| crystal | symmetry | system | theory | result |
|---|---|---|---|---|
| ThCr2Si2-type TlCo2Se2 | - | - | r2SCAN+rVV10 | formation energy per atom -0.26 eV atom⁻¹ |
| defect chalcopyrite mercury indium selenide | - | - | r2SCAN with spin-orbit coupling | E_inv (r2SCAN, negative for inverted bands) 1.02 eV |
| Ga4TeSe2S | R3m | - | PET-OMat-S+D3(BJ) (machine-learned potential) | formation energy per atom -0.50 eV atom⁻¹ |
| InB3N4 | P-43m | (001) plane strained biaxially by +1.5% | DFT (PBEsol) | atomic volume 8.1 Å³ per atom |